Computed values

Within r2SCAN+rVV10, a (001)-oriented Bi2PtPdSr surface in P21/m, #11 (top layer a half layer of Sr, then Pd and, on the other side, top layer a half layer of Sr, then Bi) is found to have a γ_avg of 0.99 J m-2 and an average isotropic surface stress (positive = tensile) of 0.0 N/m. R-3m RbNdSe2(0001) on I41/amd Mg2NF(101) was studied in r2SCAN+rVV10 with HSE06 band edges (remark: 4f levels left out), where its Ev(RbNdSe2) - Ev(Mg2NF) equals 1.93 eV and its Ec(RbNdSe2) - Ec(Mg2NF) equals 0.77 eV.